First-principles data

When HgZn2Se2Te (P3m1, #156) is calculated with Stillinger-Weber (force field), the bulk modulus is 62 GPa.
We ran PET-OMAD-S (machine-learned potential) on W2AgPt (Pmm2) and found that its bulk modulus is 260 GPa.
When Rb2NaAu3As2 (R-3m) is calculated with r2SCAN+rVV10, the bulk modulus is 30 GPa.
When zinc-blende GaAs (F-43m) (+1.2% uniaxial strain along [110]) is calculated with PBEsol, the bulk modulus is 68 GPa. In experiments on unstrained GaAs (zincblende, F-43m), the bulk modulus is 75.3 GPa.
When Cd6TeSSe4 (Cm, #8) is calculated with MACE-MPA-0 (machine-learned potential), the bulk modulus is 40 GPa.
When V4WN5 (P-6m2, #187) is calculated with PBE, the bulk modulus is 336 GPa.
When LuSbO4 (P2/c) is calculated with r2SCAN, the bulk modulus is 138 GPa.
We ran PBEsol on Al4Sb3As (P-43m, #215) and found that its bulk modulus is 58 GPa.
We ran r2SCAN on TiVMoC2 (R3m, #160) and found that its bulk modulus is 244 GPa.
We ran PBEsol on Zr2N2S (P-3m1) and found that its bulk modulus is 170 GPa.
When cubic boron arsenide (F-43m, #216) (+1.2% isotropic strain within the (001) plane) is calculated with PBEsol, the bulk modulus is 131 GPa. Measurements on unstrained BAs (cubic, F-43m) find a bulk modulus of 148 GPa.
When TiAgGa2 (I-4m2, #119) is calculated with PBEsol, the bulk modulus is 114 GPa.
When tetragonal lithium metaborate (-0.75% isotropic strain within the (001) plane) is calculated with PBEsol, the bulk modulus is 171 GPa.
We ran PBE on BaSrCl4 (P4/mmm, #123) ((1+1) SL) and found that its bulk modulus is 32 GPa.
When InAl2N3 (P3m1) is calculated with PBEsol, the bulk modulus is 174 GPa.
When LaSn2Pb (P4/mmm, #123) is calculated with PBEsol, the bulk modulus is 60 GPa.
When RbO3Br (R3m, #160) is calculated with PET-OMAD-S (machine-learned potential), the bulk modulus is 19 GPa.
When Laves phase Mg2Cu3Si is calculated with PBE, the bulk modulus is 100 GPa.
We ran MACE-MPA-0 (machine-learned potential) on NaYC2O6 (C2, #5) and found that its bulk modulus is 52 GPa.
We ran PBEsol on rock-salt TiC (Fm-3m) (at 3 GPa) and found that its bulk modulus is 281 GPa. In the lab, TiC (NaCl structure, Fm-3m) at ambient pressure shows a bulk modulus of 242 GPa (from elastic constants).
When VTaNbC3 (I4mm, #107) is calculated with PBEsol, the bulk modulus is 320 GPa.
We ran r2SCAN on B2 cesium chloride and found that its bulk modulus is 19 GPa. As measured, it has a bulk modulus of 18.2 GPa (CsCl type).
We ran r2SCAN+rVV10 on HgCdTe2 (R3m, #160) and found that its bulk modulus is 43 GPa.
When Co2ZrSi2 (I4/mmm, #139) (pressure: 10 GPa) is calculated with PBEsol, the bulk modulus is 243 GPa.
We ran PBEsol on LaZn (Pm-3m, #221) (pressure: 4 GPa) and found that its bulk modulus is 69 GPa.
We ran r2SCAN+U on BeAl2VO6 (Pna21, #33) and found that its bulk modulus is 230 GPa.
We ran r2SCAN on LiNbB4 (C2/m, #12) and found that its bulk modulus is 195 GPa.
When AlSb (F-43m) (at 6 GPa) is calculated with PBEsol, the bulk modulus is 79 GPa. As measured, AlSb (F-43m) at ambient pressure has a bulk modulus of 59.3 GPa (single crystal, 300 K).
We ran PET-OMAD-S (machine-learned potential) on ZrCoAs (F-43m, #216) and found that its bulk modulus is 150 GPa.
We ran r2SCAN on rhombohedral lead zirconate (R3c, #161) and found that its bulk modulus is 82 GPa. When PbZrO3 (orthorhombic (I), Pbam) is measured, the bulk modulus is 154 GPa (Birch-Murnaghan fit with K' fixed at 4, high-pressure X-ray diffraction).
We ran LDA on TiIn3N4 (Pm-3m) and found that its bulk modulus is 202 GPa.
We ran PBEsol on zincblende gallium phosphide and found that its bulk modulus is 85 GPa. Experimentally, GaP (F-43m) has a bulk modulus of 91.43 GPa.